Al₄CO₄ in Cmc2₁ ([001] axis strained uniaxially by +2.25%) was studied in PBEsol, where its lowest q = 0 optical phonon frequency ν_opt (minus sign if imaginary) equals 151.4 cm⁻¹.
AsNb₃ in Pm3̄n was studied in MACE-MPA-0 (machine-learned potential), where its lowest q = 0 optical phonon frequency ν_opt (minus sign if imaginary) equals 111.0 cm⁻¹.